- CsLaS2 in R-3m: PBEsol+U unit-cell volume (hexagonal axes) 378.2 Å³, number of atoms in the cell 12
- Pb3ZrTi2O9 in Pmm2: MACE-MPA-0 (machine-learned potential) (remark: doubtful: it relaxed to a cell whose proportions differ from the given one's by over 8%) unit cell volume (15 atoms) 222.0 Å³
- Pb2SeTe in I4_1/amd: DFT (PBEsol) conventional cell volume 493.4 Å³, number of formula units Z 4
- Ta3NbTe8 in R-3m: rVV10 unit cell volume (hexagonal axes) 1023 Å³, number of atoms in the cell 36
- Nb2Co2GeSi in Pmc2_1: r2SCAN meta-GGA unit cell volume 162.6 Å³, number of formula units Z 2, volume per atom 13.55 Å³
- Ag32Sn7OsSe32 in Cm: r2SCAN+rVV10 unit cell volume (144 atoms) 3465 Å³
- GaAlN2 in P3m1: PET-OMAD-S+D3(BJ) (machine-learned potential) unit cell volume 128.8 Å³, number of formula units Z 3
- PbCdSSe in P3m1: r2SCAN meta-GGA conventional cell volume 100.1 Å³, number of formula units Z 1
- SrBeSi in P-6m2: r2SCAN meta-GGA conventional cell volume (Z = 1) 64.77 Å³, volume per atom 21.59 Å³
- carbon dioxide in I-4m2: r2SCAN meta-GGA conventional cell volume (Z = 8) 191.3 Å³, volume per atom 7.970 Å³
- silicon nitride in Pmn2_1: r2SCAN meta-GGA volume of the unit cell (14 atoms) 144.6 Å³
- TaNiGa in Cmcm: DFT (PBEsol) unit cell volume (Z = 4) 167.7 Å³, volume per atom 13.98 Å³